DFT results

r²SCAN run on Ir3 Ta2 Ti1 (Cmmm) finished: shear modulus = 103 GPa, Young's modulus = 276 GPa, Poisson ratio = 0.34, density = 17.6 g/cm³, hydrostatic bulk modulus = 278 GPa, universal anisotropy index = 0.56
r2SCAN+U run on 3R-AgCoO2 finished: shear modulus = 59 GPa, Young's modulus = 160 GPa
r2SCAN+U run on Ca1 Cr2 O8 P2 (P-1) finished: shear modulus = 39.8 GPa, Young's modulus = 103 GPa, Poisson ratio = 0.29, density = 3.46 g/cm³, hydrostatic bulk modulus = 78.8 GPa, universal anisotropy index = 0.54
r²SCAN run on AlPO4 (I-4) finished: shear modulus = 24 GPa, Young's modulus = 52 GPa [experiment: AlPO4 (berlinite, P3121): shear modulus = 33 GPa (298 K, isotropic average, constant electric field)]
r²SCAN run on C4 Hf1 Sc1 Ta2 (P2/m) finished: shear modulus = 213 GPa, Young's modulus = 506 GPa, Poisson ratio = 0.19, density = 11.2 g/cm³, hydrostatic bulk modulus = 271 GPa, universal anisotropy index = 0.02
r²SCAN run on F4 Fr2 Mg1 (I4/mmm) finished: shear modulus = 17.8 GPa, Young's modulus = 45.3 GPa, Poisson ratio = 0.27, density = 6.63 g/cm³, hydrostatic bulk modulus = 31.0 GPa, universal anisotropy index = 1.1
r²SCAN run on O12 P4 Si1 (Pbcn) finished: shear modulus = 22 GPa, Young's modulus = 52 GPa
r2SCAN+rVV10 run on I2 O7 Ti1 (Cmc2_1) finished: shear modulus = 42.1 GPa, Young's modulus = 93.8 GPa, Poisson ratio = 0.12, density = 4.66 g/cm³, hydrostatic bulk modulus = 38.6 GPa, universal anisotropy index = 0.46
r²SCAN run on Cu5 Ir1 (C2/m) finished: shear modulus = 61.2 GPa, Young's modulus = 166 GPa, Poisson ratio = 0.35, density = 11.7 g/cm³, hydrostatic bulk modulus = 188 GPa, universal anisotropy index = 2.2
r2SCAN+rVV10 run on ordered CuGaTe1.5S0.5 (C2) finished: shear modulus = 30 GPa, Young's modulus = 79 GPa
r²SCAN run on ScTa2S4 (Imm2) finished: shear modulus = 63 GPa, Young's modulus = 158 GPa
r²SCAN run on Ca1 O6 Te1 Ti1 (P312) finished: shear modulus = 53.8 GPa, Young's modulus = 139 GPa, Poisson ratio = 0.29, density = 4.48 g/cm³, hydrostatic bulk modulus = 99.5 GPa, universal anisotropy index = 0.93